{"formula": "YAG (Y3Al5O12)", "sg": "Ia-3d", "case": "Ti-for-Al substitution, Wyckoff position 16a (0, 0, 0)", "xc": "r2SCAN with HSE06 band edges", "FWHM at 300 K of the luminescence from hole capture by a centre of charge 0 [eV]": 0.75}
{"formula": "KCuC2", "sg": "P4_2/mmc", "xc": "DFT-LDA", "remark": "doubtful: it relaxed to a cell whose proportions differ from the given one's by over 8%", "hole effective mass (harmonic mean over directions) [m_e]": 0.887, "median optical transition energy [eV]": 3.768}
{"formula": "Ta2GaC", "sg": "R3m", "xc": "DFT (PBEsol)", "Debye characteristic temperature from elastic data [K]": 427.3}
{"formula": "FrKTe4", "sg": "P4/mmm", "xc": "r2SCAN+rVV10", "Fermi-level DOS projected onto Te 5s orbitals (per eV per Te atom)": 0.023, "Fermi-level DOS projected onto Te 5p orbitals (per eV per Te atom)": 0.37}
{"formula": "CaMgLuWO6", "sg": "Cm", "xc": "DFT (PBEsol)", "lowest optical phonon frequency at Γ (imaginary shown as negative) [cm^-1]": 116.2}
{"formula": "hexagonal perovskite Ba5Ta4O15", "case": "self-trapped hole (STH)", "xc": "r2SCAN meta-GGA", "trapping energy [eV]": 0.68, "level position above the VBM [eV]": 2.08, "energy cost of the lattice distortion [eV]": 1.40}
{"formula": "Th4PaPt4Cd", "sg": "P4/m", "xc": "r2SCAN meta-GGA", "volume [Å³ per atom]": 24.6}
{"formula": "La8AsP3Te4", "sg": "R-3m", "xc": "r2SCAN+rVV10", "rigidity modulus [GPa]": 37.9, "Young's modulus (Y) [GPa]": 95.8, "Poisson's ratio ν": 0.26, "ρ_calc [g/cm3]": 6.04, "B [GPa]": 67.9, "universal anisotropy factor A_U": 1.6}
{"formula": "Mg4SiGeO8", "sg": "I-4", "xc": "MVS", "average electron effective mass [m_e]": 0.40}
{"formula": "RbTl2I3", "sg": "I4/mmm", "xc": "r2SCAN+rVV10 shifted to the HSE06 gap", "n_⊥c (λ = 589 nm)": 2.28, "refractive index for 589 nm light polarised parallel to the c-axis": 2.25}
{"formula": "CuZnCr4S8", "sg": "F-43m", "xc": "r2SCAN meta-GGA", "B_0 [GPa]": 96}
{"formula": "CsAgHgTe2", "sg": "C2/m", "xc": "r2SCAN+rVV10", "mean atoms-in-molecules (AIM) charge on Cs [e]": 0.77, "mean atoms-in-molecules (AIM) charge on Ag [e]": 0.14, "mean atoms-in-molecules (AIM) charge on Hg [e]": 0.10, "mean atoms-in-molecules (AIM) charge on Te [e]": -0.51}
{"formula": "Li3CePa2Te6", "sg": "C2/m", "xc": "r2SCAN+rVV10", "E above hull [meV atom⁻¹]": 45, "E_coh [eV/atom]": 4.33, "ρ_calc [g/cm3]": 6.53, "formation energy with SOC [eV/atom]": -1.161}
{"formula": "Ba2AuGaTe5", "sg": "Cmc2_1", "xc": "r2SCAN+rVV10", "d_NN(Ga–Te) [Å]": 2.61, "d_NN(Au–Te) [Å]": 2.84, "nearest-neighbour Te–Te distance [Å]": 2.94, "d_NN(Ba–Te) [Å]": 3.43}
{"formula": "skutterudite IrSb3", "xc": "sX-LDA", "calculated electronic band gap [eV]": 0.00}
{"formula": "CdMgSTe", "sg": "Pmm2", "case": "(100)-plane biaxial strain: -1.5%", "xc": "HSE06 hybrid DFT", "calculated electronic band gap [eV]": 1.81}